DFT results

[r²SCAN+SOC] C22H26CdN8O6 (P-1, #2): valence-band spin-splitting energy = 0.00 meV, VB spin-splitting coefficient α = 0.00 eV Å, spin splitting of the conduction band = 0.00 meV, CB spin-splitting coefficient α = 0.00 eV Å